DFT results

According to DFT (r2SCAN), Ga4Co [I4/mmm] has a unit-cell volume (Z = 2) of 157.5 Å³.

At the DFT-PBEsol level, AlAu6La2 [P-3m1] shows a cell volume V of 188.5 Å³, a number of atoms in the cell of 9 and a volume per atom of 20.94 Å³.

At the DFT (r2SCAN) level, Ni4BaSb12 [Im-3] shows a cell volume of 808.2 Å³, a number of formula units Z of 2 and a volume per atom of 23.77 Å³.

At the HSE06+D3 level, SrTeSO6 [R3] shows a unit cell volume (hexagonal axes) of 600.7 Å³, a number of atoms in the cell of 27 and a volume per atom of 22.25 Å³.

According to DFT (r2SCAN), Hf2ZrN [Cmmm] has a unit cell volume (8 atoms) of 141.2 Å³.

According to PET-MAD-S 1.6 (machine-learned potential), Ag3NbS4 [P-43m] has a unit cell volume (8 atoms) of 225.7 Å³ and a volume per atom of 28.21 Å³.

According to rigid-ion Morse (force field), Sn2SrCaO6 [I-42m] has a volume of the conventional unit cell of 258.9 Å³ and a number of formula units Z of 2.

According to r2SCAN+rVV10, C7H16AgN3O4 [P-1] has a cell volume V of 493.5 Å³ and a number of atoms in the cell of 62.

According to DFT-PBEsol, Bi2CuLu [P4/nmm] has a volume of the conventional unit cell of 185.1 Å³ and a number of formula units Z of 2.

According to DFT (r2SCAN), columbite Nb2NiO6 has a volume of the unit cell (Z = 4) of 400.7 Å³ and a volume per atom of 11.13 Å³.

At the DFT-PBEsol level, Pb2HfRuO6 [P4/mmm] shows a volume of the conventional unit cell (10 atoms) of 129.7 Å³.

At the DFT-PBE level, In2Ni4K [I4/mcm] shows a volume of the unit cell of 506.8 Å³, a number of formula units Z of 4 and a volume per atom of 18.10 Å³.

At the DFT (LDA) level, open-framework Si (Si24) shows a unit-cell volume (24 atoms) of 508.4 Å³.

At the PET-OMat (a learned potential that was trained on PBE), at its own relaxed structure and not DFT's level, TaCl4 [C2/m] shows a unit cell volume (20 atoms) of 601.8 Å³.

At the r2SCAN+rVV10 level, Mg3NbON3 [Cm] shows a conventional cell volume (16 atoms) of 162.6 Å³ and a volume per atom of 10.16 Å³.

According to DFT-PBEsol, LaCoNi [Imma] has a conventional cell volume (Z = 4) of 217.9 Å³.